Calculated properties

lithium boride (LiB4) (space group P2/m) by DFT-r2SCAN → heat of formation -0.2 eV atom⁻¹
vanadium rhodium silicide (V2RhSi2) (space group P4/mbm) by DFT-r2SCAN → heat of formation -0.6 eV atom⁻¹
Mo (molybdenum) (space group P6/mmm) by DFT-HSE06 → lowest ω_opt(Γ) (< 0 if imaginary) -246.2 cm⁻¹
lanthanum iron carbide (La2FeC4) (space group Ibam) by DFT-r2SCAN → nearest-neighbour spacing d(C–C) 1.35 angstrom, minimum iron–carbon bond distance d_min 2.00 angstrom, minimum lanthanum–carbon bond distance d_min 2.58 angstrom